Simulation summary

1. RbCuZnSe2 (space group Cmme): r2SCAN+rVV10 mean net atomic charge of Rb from Bader analysis 0.82 e, mean net atomic charge of Cu from Bader analysis 0.27 e, mean net atomic charge of Zn from Bader analysis 0.79 e, mean net atomic charge of Se from Bader analysis -0.94 e
2. La10NiSb5 (space group Pmc21): r2SCAN+rVV10 mean net atomic charge of La from Bader analysis 1.08 e, mean net atomic charge of Ni from Bader analysis -1.81 e, mean net atomic charge of Sb from Bader analysis -1.80 e